Simulation summary

crystal; space group; system; functional; result
LiSnCl3; R3c; -; DFT-HSE06; calculated energy band gap 4.71 eV
Ti3Ni4Sb4; I-42m; holes; HSE06 + SOC; "absolute Seebeck coefficient S(T = 300 K) at doping level N = 1e+18 cm⁻³ 576 uV/K; absolute Seebeck coefficient S(T = 300 K) at doping level N = 1e+19 cm⁻³ 378 uV/K; absolute Seebeck coefficient S(T = 300 K) at doping level N = 1e+20 cm⁻³ 189 uV/K; absolute Seebeck coefficient S(T = 300 K) at doping level N = 1e+21 cm⁻³ 86 uV/K"